We ran PBEsol on Ge3As4 (Fd-3m) and found that its volume of the conventional unit cell (56 atoms) is 1237 Å³.
When CaAuSi3 (I4mm) is calculated with N12, the cell volume V (10 atoms) is 175.9 Å³.
When Ba2Pd6InSn (C2/m) is calculated with r²SCAN, the conventional cell volume (20 atoms) is 479.2 Å³ and the volume per atom is 23.96 Å³.
We ran r²SCAN on thortveitite-type cadmium pyrovanadate and found that its cell volume (Z = 2) is 309.3 Å³ and its volume per atom is 14.06 Å³.
We ran r²SCAN on Ti2InC (R3m) and found that its volume of the unit cell (hexagonal axes, Z = 3) is 180.4 Å³.
When SnSiGe2 (P-4m2) is calculated with rVV10, the unit cell volume is 104.7 Å³ and the number of formula units Z is 1.
We ran PET-OMAD-S (machine-learned potential) on Li2AgSn (Fm-3m) and found that its unit-cell volume is 262.5 Å³, its number of formula units Z is 4 and its volume per atom is 16.41 Å³.
We ran r²SCAN on CsKO2 (P-62m) and found that its unit cell volume (12 atoms) is 257.4 Å³.